Computed values

LaFe2C2 (space group Fddd) by r²SCAN -> DOS at E_F 0.41 per eV per atom
HfFePtAl (space group F-43m) by r²SCAN -> DOS at E_F 0.34 per eV per atom
Sr2CaZnN (space group P4/mmm) by r²SCAN+rVV10 -> DOS at E_F 0.36 per eV per atom
Hf4AlN2 (space group Cmcm) by r²SCAN -> DOS at E_F 0.35 per eV per atom
Na6CdF12 (space group R-3) by r²SCAN -> DOS at E_F 0.23 per eV per atom
ZrCu3Zn2 (space group P63/mmc) by r²SCAN -> DOS at E_F 0.46 per eV per atom
YPd3Sn2 (space group P63/mmc) by r²SCAN -> DOS at E_F 0.51 per eV per atom
Zr2Fe2Ir2GaAl (space group P-4m2) by r²SCAN -> DOS at E_F 0.36 per eV per atom
Sr6As3F (space group Cmc21) by r²SCAN+rVV10 -> DOS at E_F 0.36 per eV per atom
LuPt2B (space group P6222) by r²SCAN -> DOS at E_F 0.19 per eV per atom
Ti5WGa4 (space group P4/mmm) by r²SCAN -> DOS at E_F 0.38 per eV per atom
MgNi6As4 (space group P-6m2) by r²SCAN -> DOS at E_F 0.51 per eV per atom